DFT results

formula, symmetry, method, result
tetragonal La2HfN2Te2, "I4/mmm, No. 139", r2SCAN + SOC, ΔSO 0.63 eV; valence-band spin-splitting energy 0.00 meV; linear-in-k valence-band spin-splitting parameter 0.00 eV Å; conduction-band spin splitting 0.00 meV; SOC-induced spin-splitting parameter α (conduction band) 0.00 eV Å
tetragonal Mg30CrTiO32, "P4/mmm, No. 123", r2SCAN+U, average Bader volume per Mg atom 4.5 Å³; average Bader volume per Cr atom 9.2 Å³; average Bader volume per Ti atom 9.6 Å³; average Bader volume per O atom 14.0 Å³
triclinic Zn4Al3, "P-1, No. 2", r2SCAN, stiffness coefficient c45 -2.0 GPa; stiffness coefficient c46 -0.6 GPa; stiffness coefficient c56 0.1 GPa
tetragonal LaScIr, "P4/nmm, No. 129", r2SCAN, formation energy per atom -0.77 eV per atom